Simulation summary

When BaMg2 in P63/mmc is calculated with DFT (PBE), the net moment is 0.00 μB/formula unit. When tetragonal PtCaGe3 in I4mm, #107 is calculated with DFT (r2SCAN), the net moment is 0.00 μB/formula unit.